{"compound": "Ti₂Tc₃", "space_group": "I4/mmm", "method": "r2SCAN", "net transport spin polarization along the majority-spin direction [%]": 0.00, "minimum directional plasma frequency [eV]": 4.17, "largest principal value of the plasma frequency tensor [eV]": 5.44, "resistivity–MFP product [10⁻¹⁶ Ω m²]": 12.3, "best-axis ρλ product [10⁻¹⁶ Ω m²]": 10.5, "(ρλ)_max (worst axis) [10⁻¹⁶ Ω m²]": 18.7}
{"compound": "MnFe₂Co₃", "space_group": "P4/mmm", "method": "r2SCAN", "net transport spin polarization along the majority-spin direction [%]": 99, "minimum directional plasma frequency [eV]": 4.57, "largest principal value of the plasma frequency tensor [eV]": 5.04, "resistivity–MFP product [10⁻¹⁶ Ω m²]": 19.2, "best-axis ρλ product [10⁻¹⁶ Ω m²]": 17.8, "(ρλ)_max (worst axis) [10⁻¹⁶ Ω m²]": 20.0}